Simulation summary

[SevenNet-0 (machine-learned potential)] LiTiO2 (R3m): cell volume V (hexagonal axes, 12 atoms) = 115.1 Å³
[PBEsol] monoclinic Zn2MgO3 (C2): cell volume V (24 atoms) = 284.3 Å³
[r2SCAN+rVV10] tetragonal Fr2PoI4Br2 (I4/mmm): cell volume V = 781.4 Å³, number of atoms in the cell = 18
[r2SCAN] tetragonal AuPt4Zr5 (P4/mmm): cell volume V = 183.0 Å³, number of formula units Z = 1
[r2SCAN] orthorhombic CuNb8 (Fmmm): cell volume V (Z = 4) = 626.2 Å³
[r2SCAN+U+rVV10] cubic VCaCs2Cl6 (Fm-3m): cell volume V (40 atoms) = 1118 Å³
[PBEsol] hexagonal BeAgAs (P6_3/mmc): cell volume V (6 atoms) = 94.61 Å³
[PBEsol] cubic CuCo2Ta (Fm-3m): cell volume V = 192.3 Å³, number of formula units Z = 4